Computed values

| compound | space group | method | remark | result |
|---|---|---|---|---|
| Co<sub>3</sub>Fe<sub>4</sub>Mn | Pmm2 | GGA-PBEsol | doubtful | unit cell volume (Z = 1) 80.97 Å³; volume per atom 10.12 Å³ |
| Zr5SiSb3 | P63/mcm | LDA | - | unit cell volume 358.6 Å³; number of formula units Z 2; volume per atom 19.92 Å³ |
| NiSi<sub>2</sub>YZn | P4/nmm | r²SCAN | - | unit cell volume 157.3 Å³; number of atoms in the cell 10 |
| Al<sub>5</sub>CoTa | P4/mmm | PET-OMat-S (machine-learned potential) | - | unit cell volume 108.3 Å³; number of atoms in the cell 7; volume per atom 15.47 Å³ |
| BaCl<sub>3</sub>Rb | R-3 | r²SCAN | - | unit cell volume (hexagonal axes) 1185 Å³; number of formula units Z 6 |
| Co<sub>2</sub>MnNi<sub>4</sub>Pt | Fmm2 | r²SCAN | - | unit cell volume 373.9 Å³; number of formula units Z 4 |
| MgO<sub>4</sub>V<sub>2</sub> | Imma | r2SCAN+U | - | unit cell volume (Z = 4) 297.4 Å³; volume per atom 10.62 Å³ |
| Fe<sub>2</sub>Si<sub>2</sub>Zr | I4/mmm | r²SCAN | - | unit cell volume (10 atoms) 142.7 Å³; volume per atom 14.27 Å³ |
| Br<sub>6</sub>ClRb | P1 | r2SCAN+rVV10 | - | unit cell volume 287.4 Å³; number of atoms in the cell 8 |
| Al<sub>3</sub>Au<sub>2</sub>Hf<sub>3</sub>Ir | P-6 | r²SCAN | - | unit cell volume (Z = 1) 159.9 Å³; volume per atom 17.77 Å³ |
| Au2InBi | P4/mmm | r²SCAN | - | unit cell volume 97.79 Å³; number of formula units Z 1 |
| ZnWO4 | P2/c | PET-OMat-S (machine-learned potential) | - | unit cell volume (12 atoms) 138.8 Å³; volume per atom 11.56 Å³ |